DFT results

Compound	Symmetry	Functional	Result
V2CN	R-3m	r²SCAN	unit cell volume (hexagonal axes, 12 atoms) 106.2 Å³; volume per atom 8.850 Å³
AsB2N	P-4m2	HSE	unit cell volume (4 atoms) 37.65 Å³
Al2PSb	P-4m2	DFT-LDA	unit cell volume 95.59 Å³; number of formula units Z 1
Al7In5O18	P222_1	HSE	unit cell volume 628.2 Å³; number of formula units Z 2
CuNi2S6	C2/m	r²SCAN+D3(BJ)	unit cell volume 287.4 Å³; number of formula units Z 2
GaInN2	P3m1	r²SCAN	unit cell volume (4 atoms) 54.03 Å³
C14H19NO4	P-1	r²SCAN+rVV10	unit cell volume 633.8 Å³; number of formula units Z 2
B3P2Sb	P3m1	HSE	unit cell volume (Z = 1) 81.51 Å³; volume per atom 13.59 Å³
Cd4SeS3	P-43m	GGA-PBEsol	unit cell volume 205.0 Å³; number of atoms in the cell 8
Sb3Se2	R-3m	GGA-PBEsol	unit cell volume (hexagonal axes) 403.8 Å³; number of formula units Z 3; volume per atom 26.92 Å³
D019 Fe3Ga	-	GGA-PBEsol	unit cell volume 92.41 Å³; number of formula units Z 2; volume per atom 11.55 Å³
Ni3Sc2Si4	Cmce	GGA-PBE	unit cell volume (36 atoms) 493.9 Å³